Compound & Symmetry & Theory & Result \\
\hline
cubic F12 Hg4 K3 & Im-3 & r2SCAN+rVV10 & charge-current spin polarization Pj (majority spin positive) 0.00 %; √⟨v_F²⟩ 2.86 10⁵ m/s; ωp,min over all directions 1.89 eV; ρλ product 39.8 10⁻¹⁶ Ω m²; ρ0λ along the optimal transport axis 39.8 10⁻¹⁶ Ω m²; resistivity–mean free path product along the least favorable axis 39.8 10⁻¹⁶ Ω m² \\
TaVW3 & Cmcm & r2SCAN & average volume per atom 15.7 A^3/atom \\
RbInThCl6 & P-31c & r2SCAN+rVV10 & average volume of rubidium atoms by Bader partitioning 29.1 Å^3; average volume of indium atoms by Bader partitioning 32.7 Å^3; average volume of thorium atoms by Bader partitioning 20.2 Å^3; average volume of chlorine atoms by Bader partitioning 36.0 Å^3 \\
C8H5NO8U & C2/c & r2SCAN+rVV10 & mh* at 2° from [101] 1.4 m0; effective hole mass parallel to b 4.8 m0; mh* at 8° from [10−1] 31 m0 \\